r²SCAN predicts that Sr2GdNbO6 (P21/c) has an electrons per atom (filled shells, O 2p) of 5.0 and a band centre from the valence band top (filled shells, O 2p) of -1.68 eV.
r²SCAN gives grossite (calcium dialuminate) (for T = 600 K) a frequency below which heat is carried (50%) of 87 cm-1 and a frequency below which heat is carried (90%) of 352 cm-1.